monoclinic HfO2 in P21/c, monoclinic, Ti_Hf-N_i complex by HSE06 (remark: Ti_Hf–N_i(-3) can rearrange into a lower defect; Ti_Hf–N_i can rearrange into a lower defect) => defect magnetic moment μ in the q = -3 state 0 μB
V3Mo3Ru in P21/m, monoclinic by r2SCAN => ρλ figure of merit along the worst transport axis 12.1 ×10⁻¹⁶ Ω m²
Chevrel-phase YMo6S8 in R-3, rhombohedral by r2SCAN => shear modulus 46.5 GPa, Young's modulus 120 GPa, transverse contraction ratio 0.29, ρ 5.60 g/cm3, modulus of hydrostatic compression 90.3 GPa, universal elastic anisotropy index 1.3
RhPdAuBi in F-43m, cubic by r2SCAN => shortest Pd–Au distance 2.85 Å, shortest Rh–Au distance 2.85 Å, shortest Rh–Bi distance 2.85 Å
VOF2 in P1, triclinic by r2SCAN+U shifted to the HSE06 gap => RI at 589 nm (vibration direction 42° from a) 1.72, principal refractive index at 589 nm (40° from b) 1.99, principal refractive index at 589 nm (50° from b) 2.60
KPt3O6 in Cmmm, orthorhombic by r2SCAN => shortest Pt–O distance 1.96 Å, shortest K–O distance 2.51 Å
RbICl2 in P63/mmc, hexagonal, same cell size and shape as KICl2 by r2SCAN (remark: without LO-TO splitting) => top zone-centre optical mode 295 cm^-1
NiPd3 in P63/mmc, hexagonal by HSE06 => calculated E_gap 0.00 eV
Na2TlSbF6 in R3 by r2SCAN => V/N 16.4 Å3/atom
MnCo5Ga4 in P4/mmm, tetragonal by r2SCAN => avg. Im ε_inter for λ from 800 to 2500 nm 25
KZnSbS3 in P21/m by r2SCAN+rVV10 => mean net atomic charge of K from Bader analysis 0.83 e, mean net atomic charge of Zn from Bader analysis 0.91 e, mean net atomic charge of Sb from Bader analysis 1.30 e, mean net atomic charge of S from Bader analysis -1.01 e
AgMgGaF6 in P-31c, trigonal by r2SCAN => F c-axis RMS displacement at 298 K 0.144 Å, rms displacement of F perpendicular to c at 298 K 0.124 Å